crystal, symmetry, method, remark, result
SnS2, Fd-3m, PBE+D3(BJ), -, unit-cell volume (Z = 16) 1109 Å³
Rb2ZnGeSe4, P4/nbm, BEEF-vdW, -, unit-cell volume 489.7 Å³; number of atoms in the cell 16
cubic perovskite PbSnO3, Pm-3m, PBE, -, unit-cell volume (5 atoms) 69.68 Å³
Mn3B4, "Immm, orthorhombic", PBEsol, -, unit-cell volume (Z = 2) 108.1 Å³
La15InSi24O72, P1, r2SCAN, -, unit-cell volume (112 atoms) 1605 Å³
Ga3Al4P6Sb, R3m, GFN1-xTB (tight binding), -, "unit-cell volume (hexagonal axes, 42 atoms) 942.6 Å³"
Cd4ZnS4Te, "Imm2, orthorhombic", PBEsol, -, unit-cell volume 505.2 Å³; number of formula units Z 2
Li2SiN2, I-42d, r2SCAN, -, unit-cell volume 180.6 Å³; number of formula units Z 4
MgZrCoRh, "P4mm, tetragonal", r2SCAN, -, unit-cell volume (4 atoms) 63.32 Å³
Na7Lu8CuS16, "Cm, monoclinic", r2SCAN, -, unit-cell volume 1373 Å³; number of atoms in the cell 64; volume per atom 21.45 Å³
TlSrI3, "Pnma, orthorhombic", r2SCAN+rVV10, -, unit-cell volume 850.4 Å³; number of atoms in the cell 20
CaAl2S4, I422, revTPSS, -, unit-cell volume (Z = 2) 303.8 Å³
MgCd4Te3S2, "Cm, monoclinic", r2SCAN, -, unit-cell volume (20 atoms) 611.2 Å³
Hf2ZrVN4, "P-6m2, hexagonal", TM, -, unit-cell volume 87.40 Å³; number of formula units Z 1
Pt2SeS2Te, "P1, triclinic", r2SCAN+D3(BJ), -, unit-cell volume 121.2 Å³; number of formula units Z 1
CaGd3Se4, "Cmmm, orthorhombic", PBEsol, not the ground state, unit-cell volume 385.6 Å³; number of formula units Z 2; volume per atom 24.10 Å³
NiCu5Al6, "Cmmm, orthorhombic", r2SCAN+rVV10, -, unit-cell volume (Z = 2) 301.9 Å³
AgCuAlInSe4, I-4, MACE-MPA-0 (machine-learned potential), -, unit-cell volume 406.0 Å³; number of atoms in the cell 16
PbMnPa2O8, "Cmmm, orthorhombic", r2SCAN, -, unit-cell volume 351.4 Å³; number of atoms in the cell 24
Fe3Ir2, R-3m, r2SCAN, -, "unit-cell volume (hexagonal axes, Z = 3) 197.2 Å³"
ScTe5, P-1, HSE06, -, unit-cell volume (Z = 2) 417.6 Å³
TmAgTe2, "P63mc, hexagonal", r2SCAN+rVV10, -, unit-cell volume 246.2 Å³; number of atoms in the cell 8
Na4SiSe4, "Pnma, orthorhombic", r2SCAN+rVV10, -, unit-cell volume (Z = 4) 914.8 Å³
MgAg2SiSe4, "I-4, tetragonal", HSE06, -, unit-cell volume (16 atoms) 405.5 Å³
RbKNaSb, "P63mc, hexagonal", r2SCAN, -, unit-cell volume (Z = 2) 317.0 Å³
PbCuAsO4, P-1, r2SCAN+U+rVV10, -, unit-cell volume (Z = 2) 205.5 Å³
Li2Ga2Se3S, "Fmm2, orthorhombic", PBEsol, -, unit-cell volume 634.8 Å³; number of atoms in the cell 32
Al3Se4, "R-3m, rhombohedral", r2SCAN+rVV10, -, "unit-cell volume (hexagonal axes, Z = 3) 443.3 Å³; volume per atom 21.11 Å³"
MnWCl5, "P-6, hexagonal", r2SCAN+U, -, unit-cell volume (14 atoms) 434.4 Å³
Ge5Si, "I-4m2, tetragonal", PET-OMAD-S (machine-learned potential), -, unit-cell volume (12 atoms) 266.8 Å³
Lu4FeCd3, "P4/mmm, tetragonal", HSE06, -, unit-cell volume (Z = 1) 183.0 Å³
Co4Pd, I4/mmm, PBEsol, -, unit-cell volume (10 atoms) 113.7 Å³; volume per atom 11.37 Å³